Computed values

crystal, space group, method, result
monoclinic HfNbCoSi₂, "C2/m, #12", r2SCAN meta-GGA, states at the Fermi level per eV per atom of its element (Hf 5d) 0.52; states at the Fermi level per eV per atom of its element (Nb 4d) 0.88; states at the Fermi level per eV per atom of its element (Co 3d) 0.65; states at the Fermi level per eV per atom of its element (Si 3p) 0.089
orthorhombic Ba₂YScO₅, "Cmc2₁, #36", r2SCAN meta-GGA, energy above hull 56 meV/atom; cohesive energy 6.31 eV/atom; density 5.45 g/cm³